SnCr₃Cu₂S₈ (space group No. 166)
functional: HSE06
calculated band gap: 0.00 eV

Pd₂CoTe₄ (space group No. 12)
functional: HSE06
calculated band gap: 0.00 eV

AlHfC₂ (space group No. 123), uniaxial strain ε = -2.4% along [001]
functional: HISS
calculated band gap: 0.00 eV

TiMoS4 (space group R3m), -1.6% uniaxial strain along [1-100]
functional: HSE06+D3(BJ)
calculated band gap: 0.00 eV

HgZnMgO₃ (space group No. 10)
functional: r2SCAN
calculated band gap: 1.29 eV

Ba₂O₃H₂ (space group No. 12)
functional: HSE06
calculated band gap: 4.36 eV

C₁₂H₁₂N₂O₅SZn (space group No. 2)
functional: HSE06
calculated band gap: 3.36 eV

PtY₃Se₂ (space group No. 70)
functional: r2SCAN
calculated band gap: 0.00 eV

AlGaPN (space group No. 115)
functional: HSE06
remark: doubtful
calculated band gap: 0.31 eV

ordered W₀.₅Mo₀.₅O₃ (space group No. 160), uniaxial strain ε = -1% along [0001]
functional: PBEsol
calculated band gap: 1.79 eV

Sn₂GaNaF₈ (space group No. 2)
functional: HSE06
calculated band gap: 4.23 eV

Au₂Sr₅Si₂ (space group No. 64)
functional: HSE06
calculated band gap: 0.00 eV

NaK₂Sb (space group No. 216)
functional: r2SCAN
calculated band gap: 1.34 eV

CuSr₂LiO₄ (space group No. 123), lattice parameters set to LiSr₂AgO₄ values
functional: B3PW91
calculated band gap: 1.96 eV

Na₇O₂BrCl₂ (space group No. 139)
functional: HSE06
calculated band gap: 3.46 eV

VS2H (space group R3m)
functional: r2SCAN-L
calculated band gap: 1.14 eV

ZnPt₃La₂Sb₄ (space group No. 115)
functional: SOGGA
calculated band gap: 0.00 eV

MgMnNb₆ (space group No. 200), uniaxial strain ε = -2.4% along [111]
functional: PBEsol
calculated band gap: 0.00 eV

Ti₂ZrBa₃O₉ (space group No. 164)
functional: DD-RSH-CAM
calculated band gap: 4.56 eV

CuPbF₄ (space group No. 140)
functional: HSE06
calculated band gap: 4.15 eV

Tl3Mn2ScTe6 (space group C2/m)
functional: HSE06
calculated band gap: 0.00 eV

cesium lead bromide (space group No. 63), (010) plane strained biaxially by +3.6%
functional: HSE06
calculated band gap: 3.34 eV

BiRhSb (space group No. 14)
functional: r2SCAN+rVV10
calculated band gap: 0.00 eV

Rb3At2IBr3Cl3 (space group Cm)
functional: TASK
calculated band gap: 2.61 eV

OsGaO₄ (space group No. 65)
functional: HSE06
calculated band gap: 0.67 eV

MnCaP₂ (space group No. 129)
functional: r2SCAN
calculated band gap: 0.00 eV

TiScNaO₄ (space group No. 26)
functional: HSE06
calculated band gap: 4.27 eV

Bi2AsSe (space group C2/m)
functional: r2SCAN
calculated band gap: 0.00 eV

AlZn₂Ag₃ (space group No. 65)
functional: LDA
calculated band gap: 0.00 eV

Pb₃CdS₃Se (space group No. 160), lattice parameters set to CdHg₃S₃Se values
functional: PBEsol
remark: doubtful: the gap is so narrow that the bands may be crossed or inverted
calculated band gap: 0.04 eV

ScCuSrTeS₂ (space group No. 63)
functional: HSE06
calculated band gap: 1.00 eV

NaMn2Cl6 (space group C2/m)
functional: HSE06
calculated band gap: 0.46 eV